DFT results

* As2 B4 P1 Sb1 (Pmm2): DFT (r2SCAN) atomic volume 14.2 A^3/atom
* YIr2Si2 (I4/mmm): DFT (r2SCAN) ħω_p 4.47 eV, rms Fermi velocity ⟨v_F²⟩^(1/2) 5.77 ×10⁵ m/s, resistivity–mean free path product (ρλ) 16.8 ×10⁻¹⁶ Ω m², ωp,min 3.86 eV, ħω_p (max) 5.48 eV, resistivity scaling figure of merit ρλ for the best axis 12.0 ×10⁻¹⁶ Ω m²
* O12 Pu1 Sc6 (R-3): DFT (r2SCAN) μ_0M_s 0.10 T
* B1 Pt6 Si1 Sr2 (R-3m): DFT (r2SCAN) ρλ product along the least favorable axis 37.0 ×10⁻¹⁶ Ω m²
* NiSO4 (Cmcm): r2SCAN+U mean atoms-in-molecules (AIM) basin volume for Ni 8.9 Å^3, mean atoms-in-molecules (AIM) basin volume for S 3.5 Å^3, mean atoms-in-molecules (AIM) basin volume for O 13.0 Å^3
* Hf2NbC3 (P-3m1): the Boltzmann equation for a metal (on r2SCAN's electron-phonon coupling, with PBEsol's spin-orbit correction) electron λ_mfp (300 K, r2SCAN, any SOC correction applied) 5.4 nm, intrinsic (phonon-limited) resistivity ρe-ph at room temperature (r²SCAN plus SOC correction, if any) 27.78 uOhm cm, r2SCAN square-wire resistivity ρ (w = 8 nm, T = 300 K, any SOC correction included) 47.6 uOhm cm, Drude relaxation time at room temperature 7.71 fs, resistivity anisotropy ρ_max/ρ_min (r2SCAN, with any spin-orbit correction) 1.05, minimum over directions of the phonon-limited resistivity ρ at room temperature (r2SCAN, with SOC correction if any) 26.93 uOhm cm
* RuCuGa2 (P4/mmm): DFT (r2SCAN) absolute value of eQV_zz/h at the copper nucleus 20.1 MHz, highest nuclear quadrupole resonance frequency of copper 10.1 MHz, zz component of the Ga electric-field-gradient tensor in its principal axis system 0.37 ×10²¹ V/m², η of the EFG at Ga 0.00, absolute value of eQV_zz/h at the gallium nucleus 1.53 MHz, highest nuclear quadrupole resonance frequency of gallium 0.765 MHz
* Cd1 Pb3 Sn2 Te6 (Amm2): DFT (LDA) (remark: doubtful: it includes the strain energy of another functional's geometry) ΔHf -0.28 eV per atom
* Ag1 O12 Pu4 (C2/m): hybrid DFT (HSE06) theoretical min. direct gap 1.17 eV
* Cl3 I1 Ta1 (Immm): r2SCAN+rVV10 theoretical band gap 1.45 eV
* Fe2 Pd7 Pt3 (C2/m): SevenNet-l3i5 (machine-learned potential) atomic volume 14.9 A^3/atom
* At1 F2 Na1 O2 (Cmcm): DFT (r2SCAN) zz component of the O electric-field-gradient tensor in its principal axis system 13.5 ×10²¹ V/m², η of the EFG at O 0.02, absolute value of eQV_zz/h at the oxygen nucleus 8.38 MHz, highest nuclear quadrupole resonance frequency of oxygen 2.52 MHz, zz component of the F electric-field-gradient tensor in its principal axis system 11.0 ×10²¹ V/m², η of the EFG at F 0.15
* B2 PuS: DFT-PBEsol elastic stiffness coefficient c12 58.78 GPa, elastic stiffness coefficient c44 48.09 GPa, Voigt-Reuss-Hill Poisson ratio ν_VRH 0.274, polycrystalline longitudinal elastic wave velocity vl 3.661 km s⁻¹, S-wave velocity of the polycrystalline material 2.042 km s⁻¹, ΘD (elastic) 252.7 K
* cubic ZnGa2O4 (100) covered by cubic CoSi (100): r2SCAN+rVV10 d_min (film–substrate) 1.68 Å, interface dipole barrier -1.11 eV
* (100)-oriented B1 CaS surface, outermost layer CaS, subsurface CaS, from the bulk band edges: hybrid DFT (HSE06) surface IP 5.40 eV
* Li2 Rh1 Si2 (R-3m): DFT (r2SCAN) Rh 4d partial density of states at the Fermi level per eV per Rh atom 0.24, Si 3p partial density of states at the Fermi level per eV per Si atom 0.34
* F6 Hf1 Mg1 (R-3): r2SCAN shifted to the HSE06 gap direct-transition absorption onset at α = 1 × 10⁴ cm⁻¹ 10.01 eV, theoretical excess of the optical onset over the energy gap 0.11 eV, direct-transition absorption onset at α = 10 × 10⁴ cm⁻¹ 10.12 eV, direct absorption coefficient at 589 nm 0.00 per μm, ideal solar cell efficiency for a 0.5 μm thick absorber with direct absorption only 0.0 %
* Sr2AlNbO6 (Fm-3m), N on O's site: r2SCAN with HSE06 band edges ZPL (e⁻ capture at q = 0) 2.93 eV, Franck–Condon shift for electron capture at charge 0 1.17 eV, avg. phonon energy (e⁻ capture at q = 0) 64 meV, lower-bound Huang-Rhys factor for capture of an electron by the defect with charge 0 18.3, classical energy barrier to non-radiative electron capture by the defect in charge state 0 0.65 eV, PL peak position for radiative electron capture by the 0 charge state 1.75 eV
* Ba3 C3 N3 Rh1 (P6_3/m): DFT (r2SCAN) hole eff. mass (directional harmonic avg.) 1.411 m₀
* Pb2BiNbO6 (C2/m): hybrid DFT (HSE06) theoretical band gap 2.73 eV
* Sb1 Sn1 Te3 (P2_1/m): r2SCAN+rVV10 G 11.3 GPa, Young's modulus of elasticity 30.4 GPa, ν 0.35, crystallographic density Dx 6.40 g/cm³, bulk modulus 33.4 GPa, universal anisotropy index A^U 0.26
* Cd3 Zr1 (Pm-3m): DFT (r2SCAN) mean atoms-in-molecules (AIM) basin volume for Zr 17.3 Å^3, mean atoms-in-molecules (AIM) basin volume for Cd 22.4 Å^3
* 6H-BaTcO3 (P6_3/mmc): DFT (r2SCAN) maximum altermagnetic spin splitting 0.14 eV, average altermagnetic (AM) splitting of opposite-spin bands 0.017 eV, energy gain of the most stable altermagnetic configuration over the lowest non-altermagnetic one 51.3 meV per magnetic atom
* Al6 Co1 Ru5 (Cmmm): DFT (r2SCAN) DOS within ~0.4 eV of EF 0.689 states/eV per atom